ordered Sc0.6In0.4N in Cmmm by r²SCAN => unit cell volume (20 atoms) 250.2 Å³
V3Mo5 in Im-3m by r²SCAN => unit cell volume 235.4 Å³, number of formula units Z 2, volume per atom 14.71 Å³
AgCuAl2 in P-3m1 by PET-MAD-S 1.6 (machine-learned potential) => unit cell volume (4 atoms) 69.05 Å³
CuNbF6 in R-3 by r²SCAN => unit cell volume (hexagonal axes, 24 atoms) 329.0 Å³
CeAl4 in I4/mmm by rev-vdW-DF2+U => unit cell volume (10 atoms) 201.8 Å³
TaIrCo2 in P4/mmm by r²SCAN => unit cell volume 51.48 Å³, number of atoms in the cell 4
Sc3Ge2 in Cmme by r²SCAN => unit cell volume (Z = 28) 2803 Å³
BAl2N3 in P3m1 by GGA-PBEsol => unit cell volume (Z = 1) 53.89 Å³, volume per atom 8.982 Å³